Compound, Space group, Functional, Result
BeW2O7, No. 34, r²SCAN, conventional cell volume 257.8 Å³; number of atoms in the cell 20
TaIrTe4, Pmn21, optB86b-vdW, unit cell volume 631.9 Å³; number of atoms in the cell 24
In5NAs4, I-4m2, PET-OMat-S (machine-learned potential), unit cell volume (Z = 2) 527.1 Å³; volume per atom 26.35 Å³
HfZr2Pt2Se10, No. 12, rev-vdW-DF2, unit cell volume (30 atoms) 720.4 Å³
GaBNP, No. 156, vdW-DF-cx, volume of the unit cell 47.20 Å³; number of atoms in the cell 4; volume per atom 11.80 Å³
wurtzite CdO, -, GGA-PBEsol, cell volume 64.88 Å³; number of atoms in the cell 4
W2Ru5Ir, No. 38, vdW-DF3-opt2, unit cell volume 226.3 Å³; number of formula units Z 2; volume per atom 14.14 Å³
ordered Mg0.2Zn0.8S0.6Te0.4, No. 119, PET-OMat-S (machine-learned potential), volume of the unit cell (20 atoms) 488.5 Å³; volume per atom 24.43 Å³